Simulation summary

[RPA@r²SCAN] Hf3TaN (Pm-3m, cubic): E_f = -0.69 eV/atom
[DFT (PBEsol)] BeCd2SSe2 (P3m1, trigonal): lowest optical phonon frequency at Γ (imaginary shown as negative) = -187.3 cm⁻¹
[a dielectric-dependent hybrid + spin-orbit coupling] Ba0.5Pb0.5Sn0.5Ti0.5O3/KNbO3 heterostructure (substrate: Ba0.5Pb0.5Sn0.5Ti0.5O3(001)) (remark: this method failed a lab check: barrier for electrons): conduction-band edge of the second layer above that of the first layer = -1.415 eV
[r2SCAN meta-GGA] La2MnAl3 (R-3m): free-carrier plasma energy without interband screening = 3.77 eV, lowest of the three principal unscreened plasma energies = 3.68 eV, lowest bulk plasmon energy = 12.89 eV, plasmonic quality factor −ε_1/ε_2 at 633 nm = 0.25, solar energy absorption of an opaque layer = 37 %, VLT (10 nm film) = 20 %